Within r2SCAN, Al3BAs2P2 in Fmm2, No. 42 is found to have a volume of the conventional unit cell (Z = 4) of 613.1 Å³. Within r2SCAN, Al28Ta3O45 in P321 is found to have a volume of the conventional unit cell of 666.5 Å³ and a number of formula units Z of 1. C4H11NO6P2 in P-1 was studied in r²SCAN+rVV10, where its volume of the conventional unit cell equals 404.2 Å³ and its number of formula units Z equals 2. Within r2SCAN, Ti4CuAl5 in P4/mmm is found to have a volume of the conventional unit cell of 154.3 Å³ and a number of atoms in the cell of 10. ZnPtF6 in R-3, No. 148 was studied in PBE, where its volume of the conventional unit cell (hexagonal axes) equals 318.1 Å³ and its number of formula units Z equals 3. Within r2SCAN, Li3AgZr2S6 in C2/m is found to have a volume of the conventional unit cell of 445.2 Å³ and a number of atoms in the cell of 24. Within r²SCAN+rVV10, La4BBr5 in C2/m, No. 12 is found to have a volume of the conventional unit cell (20 atoms) of 635.0 Å³. TlYS2 in R-3m, No. 166 was studied in r²SCANh, where its volume of the conventional unit cell (hexagonal axes, Z = 3) equals 314.5 Å³ and its volume per atom equals 26.21 Å³. Within HSE06+D3(BJ), HfTeSe4 in C2/m, No. 12 is found to have a volume of the conventional unit cell (Z = 2) of 296.2 Å³ and a volume per atom of 24.68 Å³. cubic perovskite rubidium niobate was studied in MACE-MPA-0 (machine-learned potential), where its volume of the conventional unit cell (Z = 1) equals 69.01 Å³ and its volume per atom equals 13.80 Å³. Within PBEsol, aluminium arsenide in Pa-3, No. 205 is found to have a volume of the conventional unit cell (16 atoms) of 335.2 Å³. PbBeS2 in P-6m2, No. 187 was studied in rev-vdW-DF2, where its volume of the conventional unit cell equals 191.9 Å³, its number of formula units Z equals 2 and its volume per atom equals 23.98 Å³. Within HSE06, Be2SeS in P3m1, No. 156 is found to have a volume of the conventional unit cell of 62.72 Å³ and a number of formula units Z of 1. MgTiO3 in Cmcm was studied in PBEsol, where its volume of the conventional unit cell (20 atoms) equals 191.9 Å³. Sm3ZrBi5 in P63/mcm, No. 193 was studied in r2SCAN, where its volume of the conventional unit cell (Z = 2) equals 522.2 Å³ and its volume per atom equals 29.01 Å³. Within r2SCAN, ZnMn5S8 in F-43m, No. 216 is found to have a volume of the conventional unit cell of 1040 Å³ and a number of formula units Z of 4.